compound & space group & case & functional & result \\
\hline
monoclinic MnO6Y2Zn & #14 & - & r²SCAN+U & stiffness coefficient c11 289 GPa; stiffness coefficient c12 140 GPa; stiffness coefficient c13 131 GPa; stiffness coefficient c22 294 GPa; stiffness coefficient c23 152 GPa; stiffness coefficient c33 275 GPa \\
Na4CdU3N8 & R-3m & Na on Cd's site, in equilibrium with the phases into which the crystal would decompose & r²SCAN with HSE06 band edges & E_form at the VBM (q = -1) 0.54 eV \\
tetragonal La2Si2Y & #127 & (1 1 0) facet, top layer half a plane of Y, then La & r²SCAN & direction-averaged surface stress (tensile positive) 1.2 N/m \\
orthorhombic B2LaNi5 & #71 & - & r²SCAN & La 5d PDOS per atom integrated over occupied states 2.4; La 5d-band center vs. EF (occupied states) -3.20 eV; La 4f PDOS per atom integrated over occupied states 0.2; La 4f-band center vs. EF (occupied states) -2.20 eV; Ni 3d PDOS per atom integrated over occupied states 8.8; Ni 3d-band center vs. EF (occupied states) -2.23 eV \\